First-principles data

Crystal, Symmetry, Functional, Unit-cell volume (6 atoms) [Å³]
Ag4SnSb, P4/mmm, r2SCAN+SOC, 122.1